- BaPb (Cmcm): PBEsol with the coupling to phonons Sommerfeld coefficient γ 2.03 mJ/(mol K²)
- tetragonal Ac₂AgGa₇ (P4̄m2): PBEsol with the coupling to phonons Sommerfeld coefficient γ 6.64 mJ/(mol K²)
- rock salt PaP: PBEsol with the coupling to phonons Sommerfeld coefficient γ 5.23 mJ/(mol K²)
- rhombohedral Rb₄RaSrAg₂ (R3m): PBEsol with the coupling to phonons Sommerfeld coefficient γ 14.28 mJ/(mol K²)
- trigonal PbSnTa₂S₄ (P3̄m1): PBEsol with the coupling to phonons Sommerfeld coefficient γ 6.42 mJ/(mol K²)
- tetragonal ThPd₂ (I4/mmm): PBEsol with the coupling to phonons Sommerfeld coefficient γ 3.31 mJ/(mol K²)
- cubic Li₃MgPb₄ (Im3̄m): PBEsol with the coupling to phonons Sommerfeld coefficient γ 12.28 mJ/(mol K²)
- hexagonal La₂In₂Te (P6₃/mmc): PBEsol with the coupling to phonons Sommerfeld coefficient γ 2.56 mJ/(mol K²)